Simulation summary

Hg$_{2}$(H$_{4}$TeO$_{6}$)(H$_{6}$TeO$_{6}$)·2H$_{2}$O (space group P$\bar{1}$), (10$\bar{1}$) facet, top layer H, then O (out of HO$_{3}$), a half layer of H and H, from the bulk band edges | r2SCAN+rVV10 | surface ionization energy: 6.39 eV
CdZnSeS (space group P3m1), (10$\bar{1}$0) facet, top layer ZnS, then CdSe, from the bulk band edges | r2SCAN | surface ionization energy: 6.25 eV
Sn2TeSe6 (space group C2/m), (10-1) surface, ending in Se over half a plane of Se, Te, half a plane of Se and Sn, from the bulk band edges | HSE06 | surface ionization energy: 5.86 eV
GaAl4Sb5 (space group R3m), (11-20) surface | r2SCAN+rVV10 | surface ionization energy: 5.01 eV
Ag$_{2}$Cu(NO$_{3}$)$_{4}$ (space group P$\bar{1}$), (001) facet, top layer O (out of NO), then a half layer of O, N (out of NO), O, N (out of NO) and O, from the bulk band edges | HSE06 | surface ionization energy: 8.72 eV
Cs(C$_{2}$HO$_{4}$)(C$_{2}$H$_{2}$O$_{4}$)·2H$_{2}$O (space group P$\bar{1}$), (10$\bar{1}$) facet, top layer a half layer of H, then O, a half layer of H and Cs, from the bulk band edges | r2SCAN+rVV10 | surface ionization energy: 5.75 eV
double perovskite barium manganese tungstate (space group Fm$\bar{3}$m), (111) facet, top layer a half layer of Mn, then BaO$_{3}$, from the bulk band edges | HSE06 | surface ionization energy: 4.10 eV
TlScMo$_{2}$O$_{8}$ (thallium scandium molybdenum oxide) (space group P$\bar{3}$m1), (10$\bar{1}$0) facet, top layer O (out of MoO$_{2}$), then MoO (out of MoO$_{2}$) and 2 O, from the bulk band edges | r2SCAN | surface ionization energy: 9.26 eV